| formula | space group | method | result |
|---|---|---|---|
| WS3 | Imma | DFT-PBEsol | cell volume (16 atoms) 301.0 Å³ |
| PtCo3Al4 | P4/mmm | r2SCAN+rVV10 | cell volume 95.76 Å³; number of atoms in the cell 8; volume per atom 11.97 Å³ |
| Rh2PtNiAl4 | R-3m | DFT-PBEsol | cell volume (hexagonal axes) 315.3 Å³; number of atoms in the cell 24 |
| CsHS | I4/m | r2SCAN+rVV10 | cell volume 604.6 Å³; number of formula units Z 8; volume per atom 25.19 Å³ |
| In7Sn5 | Pmm2 | DFT-PBEsol | cell volume (12 atoms) 313.7 Å³; volume per atom 26.15 Å³ |
| orthorhombic Bi2SiO5 | Cmc21 | DFT (r2SCAN) | cell volume (Z = 4) 446.7 Å³ |
| Ta4PtC3 | P63/mmc | DFT-PBEsol | cell volume (16 atoms) 199.5 Å³ |
| Sr2YFeO6 | Fm-3m | vdW-DF2 | cell volume (Z = 4) 556.9 Å³; volume per atom 13.92 Å³ |
| PtNi2CuCo4 | P4mm | EAM (force field) | cell volume (8 atoms) 92.55 Å³ |
| ZnSiP2 | Pmn21 | revPBE | cell volume 161.4 Å³; number of formula units Z 2 |
| Ce2SO3 | Pn-3m | DFT (r2SCAN) | cell volume 192.2 Å³; number of atoms in the cell 12 |
| corundum-type Ti2O3 | R-3c | BLYP | cell volume (hexagonal axes) 324.6 Å³; number of atoms in the cell 30 |
| Zr2SiGe3N8 | Cm | PET-OMAD-S (machine-learned potential) | cell volume 307.5 Å³; number of formula units Z 2 |
| LiCdBO3 | P-6 | r2SCANh | cell volume (Z = 3) 193.5 Å³ |
| CaMn2As2 | I4/mmm | r2SCAN+rVV10 | cell volume 200.9 Å³; number of atoms in the cell 10 |
| B82 Ni2In | - | WC | cell volume (Z = 2) 80.75 Å³ |
| ordered W0.25Mo0.75S2 | Pmmn | HSE06+D3 | cell volume (24 atoms) 400.3 Å³ |
| AcO | P3m1 | r2SCAN+rVV10 | cell volume 550.8 Å³; number of atoms in the cell 24 |
| AgInS2 | Cm | DFT-PBE | cell volume (Z = 8) 1643 Å³ |
| LiBiSeTe | Pmn21 | DFT-PBEsol | cell volume (Z = 2) 214.4 Å³; volume per atom 26.80 Å³ |
| BaAg2GeS4 | I222 | DFT (r2SCAN) | cell volume (Z = 2) 382.9 Å³ |
| ordered MnS0.5Te0.5 | P3m1 | DFT-PBE | cell volume 78.43 Å³; number of atoms in the cell 4; volume per atom 19.61 Å³ |
| Tl3Mg2F7 | I4/mmm | DFT (r2SCAN) | cell volume 364.8 Å³; number of atoms in the cell 24 |
| Hg2SSe | P1 | PET-OMat-S (machine-learned potential) | cell volume 231.2 Å³; number of formula units Z 2 |